Compound  Symmetry  Method  Result
TiO₂  No. 180  r2SCAN+D3(BJ)  unit cell volume (9 atoms) 176.0 Å³; volume per atom 19.55 Å³
W₃TaSe₄Te₄  No. 25  r2SCAN+rVV10  unit cell volume (Z = 1) 284.3 Å³; volume per atom 23.69 Å³
NaSr2(SO4)(SeO4)(OH)  P3121  r2SCAN meta-GGA  unit cell volume (45 atoms) 611.5 Å³; volume per atom 13.59 Å³
ordered LiBaMgAlGe₀.₅Si₀.₅N₄  No. 81  r2SCAN meta-GGA  unit cell volume (72 atoms) 906.5 Å³